- ordered Hf0.5Zr0.5O2 [Pc], pair made of hafnium-site yttrium and hafnium-site tungsten, alloy in an ordered configuration: r2SCAN meta-GGA (remark: some electrons of W_Hf–Y_Hf(-5) may be the host's own; W_Hf–Y_Hf(-5) may not be converged; some electrons of W_Hf(-4) may be the host's own) E_bind ((W_Hf–Y_Hf)⁻⁵ formed from W_Hf⁻⁴ + Y_Hf⁻¹, positive means attraction) -0.24 eV
- Au1 Pd1 Si2 Y1 [I-4m2]: r2SCAN meta-GGA ε_2^inter(0.5 eV) 13, ε_2^inter(0.75 eV) 23, ε_2^inter(1 eV) 22, ε_2^inter(1.25 eV) 18, ε_2^inter(1.5 eV) 15, ε_2^inter(2 eV) 15
- Se6 Sn5 [C2/m]: r2SCAN+rVV10 enthalpy of formation -0.42 eV per atom
- Ca5 Ge3 O11 [P-1], germanium-site antimony, Wyckoff 2i, at 0.21 0.21 0.02 in direct coordinates: r2SCAN with HSE06 band edges (+1/−1) thermodynamic transition level above the valence band edge 3.15 eV, (+1/−1) thermodynamic transition level below the conduction band edge 2.04 eV
- Ba2 Cd1 Np1 O6 [P2_1/c]: r2SCAN+U closest Np–O contact distance 2.06 angstrom, closest Cd–O contact distance 2.29 angstrom, closest Ba–O contact distance 2.71 angstrom
- Rb3ThCl7 [Cm]: HSE06 hybrid DFT calculated bandgap 5.79 eV
- Ni(BrO3)2 [Pa-3]: r2SCAN+U (remark: the magnetic order is undecided) net magnetization 0.22 μ_B/atom
- ordered In0.5Ga0.5As [P3m1]: HSE06 hybrid DFT calculated E_g (direct) 0.397 eV; vs measured: In0.5Ga0.5As (alloy, F-43m): band gap 0.75 eV
- NiTa2O6 [Pbcn]: r2SCAN+U elastic stiffness constant C44 91.8 GPa, elastic stiffness constant C55 99.4 GPa, elastic stiffness constant C66 84.9 GPa
- O5 Pd1 Sr2 Zn1 [Cmc2_1], oxygen-site nitrogen, 4a site at x = 0, y = 0.27, z = 0.03, in equilibrium with the competing phases the host would decompose into: r2SCAN with HSE06 band edges formation energy with the Fermi level at midgap 4.17 eV
- Ga2 In1 La6 [Immm]: r2SCAN meta-GGA resistivity–mean free path product along the worst axis 64.1 ×10⁻¹⁶ Ω m²
- Br5 Na2 Sc1 [Cmcm]: HSE06 hybrid DFT calculated min. direct gap 4.21 eV, calculated band gap with SOC 4.09 eV